{"compound": "CsV3[BP2O8(OH)2]2·2H2O", "space_group": "C2/m", "method": "r2SCAN+U shifted to the HSE06 gap", "589 nm index of refraction with vibration direction approximately normal to (100)": 1.66, "refractive index at 589 nm at 10° to the c axis": 1.67, "refractive index at 589 nm for light polarized along b": 1.70}
{"compound": "FrCrP2S7", "space_group": "C2", "method": "r2SCAN+rVV10 shifted to the HSE06 gap", "index of refraction at 589 nm for light polarized perpendicular to the ab-plane": 2.21, "refractive index at 589 nm for light polarized along b": 2.38, "refractive index along the a axis at 589 nm": 2.44}
{"compound": "C7H10AgN3O3", "space_group": "P-1", "method": "r2SCAN+rVV10 shifted to the HSE06 gap", "refractive index at 589 nm at 41° to the c axis": 1.65, "n(589 nm) at 41° from the a axis": 1.88, "n(589 nm) at 49° from the a axis": 1.92}
{"compound": "InSBr", "space_group": "P21/c", "method": "r2SCAN+rVV10 shifted to the HSE06 gap", "n(589 nm) at 4° from the a axis": 2.26, "RI at 589 nm (close to the ab-plane normal)": 2.37, "refractive index at 589 nm for light polarized along b": 2.41}
{"compound": "FeGaCl5", "space_group": "C2/c", "method": "r2SCAN+U+rVV10 shifted to the HSE06 gap", "589 nm index of refraction with vibration direction approximately normal to (100)": 1.81, "refractive index at 589 nm for light polarized along b": 1.83, "refractive index at 589 nm at 9° to the c axis": 1.87}
{"compound": "LiUBr5", "space_group": "C2/c", "method": "r2SCAN+U shifted to the HSE06 gap", "n(589 nm) at 58° from the a axis": 1.79, "refractive index at 589 nm for light polarized along b": 1.83, "refractive index at 589 nm at 30° to the c axis": 1.85}
{"compound": "MgSnN2", "space_group": "Pna21", "method": "r2SCAN shifted to the HSE06 gap", "refractive index along the a axis at 589 nm": 2.44, "refractive index at 589 nm for light polarized along b": 2.41, "real part of the refractive index for E ∥ c at 589 nm": 2.49}
{"compound": "Tl3La2NpSe6", "space_group": "C2/m", "method": "r2SCAN+rVV10 shifted to the HSE06 gap", "index of refraction at 589 nm for light polarized perpendicular to the ab-plane": 2.98, "refractive index at 589 nm for light polarized along b": 3.45}
{"compound": "TmCd2SbO6", "space_group": "R3", "method": "r2SCAN shifted to the HSE06 gap", "ordinary index no at 589 nm (E ⊥ c)": 2.02, "real part of the refractive index for E ∥ c at 589 nm": 1.98}
{"compound": "CsYCoBr6", "space_group": "C2", "method": "r2SCAN+U+rVV10 shifted to the HSE06 gap", "real part of the refractive index for E ∥ c at 589 nm": 1.77, "principal refractive index at 589 nm approximately along b*": 1.79, "n(589 nm) at 3° from the a axis": 1.79}
{"compound": "Rb3K3Bi2", "space_group": "P3m1", "method": "r2SCAN+rVV10 shifted to the HSE06 gap", "ordinary index no at 589 nm (E ⊥ c)": 2.34, "real part of the refractive index for E ∥ c at 589 nm": 2.53}
{"compound": "YbMnF7", "space_group": "P21", "method": "r2SCAN+U shifted to the HSE06 gap", "n(589 nm) at 6° from the a axis": 1.57, "refractive index at 589 nm for light polarized along b": 1.58, "RI at 589 nm (close to the ab-plane normal)": 1.59}
{"compound": "KMnBr2F", "space_group": "P4/mmm", "method": "r2SCAN+U+rVV10 shifted to the HSE06 gap", "ordinary index no at 589 nm (E ⊥ c)": 1.84, "real part of the refractive index for E ∥ c at 589 nm": 1.70}
{"compound": "NiMn3O8", "space_group": "R-3m", "method": "r2SCAN+U shifted to the HSE06 gap", "ordinary index no at 589 nm (E ⊥ c)": 2.71, "real part of the refractive index for E ∥ c at 589 nm": 2.84}
{"compound": "Li3Sr2MoO6", "space_group": "C2/m", "method": "r2SCAN+U shifted to the HSE06 gap", "refractive index at 589 nm at 33° to the c axis": 2.00, "n(589 nm) at 56° from the a axis": 2.04, "index of refraction at 28° to the b-axis for a wavelength of 589 nm": 2.07}
{"compound": "ZnSbF5", "space_group": "Cc", "method": "r2SCAN shifted to the HSE06 gap", "n(589 nm) at 42° from the a axis": 1.61, "refractive index at 589 nm for light polarized along b": 1.66, "refractive index at 589 nm at 18° to the c axis": 1.67}
{"compound": "Zn2CrTa2O8", "space_group": "C2/c", "method": "r2SCAN+U shifted to the HSE06 gap", "refractive index at 589 nm at 27° to the c axis": 2.23, "n(589 nm) at 25° from the a axis": 2.30, "refractive index at 589 nm for light polarized along b": 2.34}
{"compound": "LiGeSbF6", "space_group": "P3", "method": "r2SCAN+rVV10 shifted to the HSE06 gap", "ordinary index no at 589 nm (E ⊥ c)": 1.72, "real part of the refractive index for E ∥ c at 589 nm": 1.64}
{"compound": "AgCuBr6", "space_group": "P-1", "method": "r2SCAN+rVV10 shifted to the HSE06 gap", "index of refraction at 24° to the b-axis for a wavelength of 589 nm": 0.76, "refractive index at 589 nm at 51° to the c axis": 1.97, "n(589 nm) at 37° from the a axis": 2.59}
{"compound": "FeSnSbO6", "space_group": "P42nm", "method": "r2SCAN+U shifted to the HSE06 gap", "ordinary index no at 589 nm (E ⊥ c)": 2.05, "real part of the refractive index for E ∥ c at 589 nm": 2.15}
{"compound": "Sm2O2(CO3)", "space_group": "Cmcm", "method": "r2SCAN shifted to the HSE06 gap", "refractive index along the a axis at 589 nm": 1.82, "refractive index at 589 nm for light polarized along b": 1.91, "real part of the refractive index for E ∥ c at 589 nm": 1.90}
{"compound": "KNaMnCl4", "space_group": "P21/m", "method": "r2SCAN+U+rVV10 shifted to the HSE06 gap", "refractive index at 589 nm for light polarized along b": 1.64, "refractive index at 589 nm at 7° to the c axis": 1.65, "589 nm index of refraction with vibration direction approximately normal to (100)": 1.66}
{"compound": "Ba5In2Al2IrO13Cl", "space_group": "P63/mmc", "method": "r2SCAN shifted to the HSE06 gap", "ordinary index no at 589 nm (E ⊥ c)": 2.09, "real part of the refractive index for E ∥ c at 589 nm": 2.13}
{"compound": "ordered Hg0.5Zn0.5O", "space_group": "Pna21", "method": "r2SCAN shifted to the HSE06 gap", "refractive index along the a axis at 589 nm": 2.02, "refractive index at 589 nm for light polarized along b": 2.37, "real part of the refractive index for E ∥ c at 589 nm": 2.01}
{"compound": "PNF2", "space_group": "Cmc21", "experiment": "PNF2 (P21/c): refractive index 1.43 (at 589 nm, middle principal value), refractive index 1.37 (at 589 nm, least principal value)", "method": "r2SCAN+rVV10 shifted to the HSE06 gap", "refractive index along the a axis at 589 nm": 1.47, "refractive index at 589 nm for light polarized along b": 1.53, "real part of the refractive index for E ∥ c at 589 nm": 1.63}
{"compound": "TlPb2PuBr8", "space_group": "P2/m", "method": "r2SCAN+rVV10 shifted to the HSE06 gap", "refractive index at 589 nm at 11° to the c axis": 1.98, "n(589 nm) at 11° from the a axis": 2.01, "refractive index at 589 nm for light polarized along b": 2.02}
{"compound": "PrZr3F15", "space_group": "R3m", "method": "r2SCAN shifted to the HSE06 gap", "ordinary index no at 589 nm (E ⊥ c)": 1.54, "real part of the refractive index for E ∥ c at 589 nm": 1.55}
{"compound": "Ga2TiO5", "space_group": "P21", "method": "r2SCAN shifted to the HSE06 gap", "real part of the refractive index for E ∥ c at 589 nm": 2.03, "refractive index at 589 nm for light polarized along b": 2.03, "refractive index n at 589 nm for polarisation normal to (100)": 2.06}
{"compound": "Na2Sr3NpS6", "space_group": "C2/m", "method": "r2SCAN+rVV10 shifted to the HSE06 gap", "index of refraction at 4° to the b-axis for a wavelength of 589 nm": 2.19, "589 nm index of refraction with vibration direction approximately normal to (100)": 2.20, "refractive index at 589 nm at 8° to the c axis": 2.24}
{"compound": "CaMo2O7", "space_group": "P21", "method": "r2SCAN shifted to the HSE06 gap", "n(589 nm) at 33° from the a axis": 1.83, "refractive index at 589 nm at 22° to the c axis": 1.87, "refractive index at 589 nm for light polarized along b": 1.87}
{"compound": "YPS4", "space_group": "C2/m", "method": "r2SCAN+rVV10 shifted to the HSE06 gap", "refractive index at 589 nm at 23° to the c axis": 2.29, "refractive index at 589 nm for light polarized along b": 2.38, "n(589 nm) at 20° from the a axis": 2.44}
{"compound": "Th3PuN6", "space_group": "P-1", "method": "r2SCAN shifted to the HSE06 gap", "refractive index at 589 nm at 42° to the c axis": 2.72, "index of refraction at 29° to the b-axis for a wavelength of 589 nm": 3.06, "n(589 nm) at 35° from the a axis": 3.22}